Computed values

r²SCAN gives CeAl3 (space group Pm-3m) a total magnetic moment per formula unit of 0.00 Bohr magnetons.

r²SCAN+rVV10 predicts that tetragonal CdCs₂Te₄ (space group I4̄2d, No. 122) has a total magnetic moment per formula unit of 0.00 Bohr magnetons.

r²SCAN gives trigonal EuB₂O₃F₂ (space group P3̄, No. 147) (remark: the magnetic order is undecided) a total magnetic moment per formula unit of 7.00 Bohr magnetons.

GGA-PBE predicts that hexagonal YLiAs (space group P6₃/mmc, No. 194) has a total magnetic moment per formula unit of 0.00 Bohr magnetons.

r²SCAN gives Hf2FeIr2CoGa2 (space group P-4m2) (remark: doubtful; other calculations of this phase find no net moment) a total magnetic moment per formula unit of 0.56 Bohr magnetons.

MS-PBEl gives rhombohedral VLa₂MgO₆ (space group R3̄, No. 148) a total magnetic moment per formula unit of 1.0 Bohr magnetons.

r²SCAN predicts that hexagonal CuLiSi (space group P6₃/mmc, No. 194) has a total magnetic moment per formula unit of 0.00 Bohr magnetons.

r²SCAN gives Ti2FePtCo2Al2 (space group P-4m2) (remark: another spin order may be lower) a total magnetic moment per formula unit of 2.0 Bohr magnetons.